We ran HSE06 on UNaBr5 [C2/c, No. 15] and found that its largest sphere-integrated U moment magnitude is 1.94 μ_B.
We ran HSE06 on CuAgBr6 [P-1, No. 2] and found that its largest sphere-integrated Cu moment magnitude is 0.56 μ_B, its largest sphere-integrated Ag moment magnitude is 0.29 μ_B and its largest sphere-integrated Br moment magnitude is 0.19 μ_B.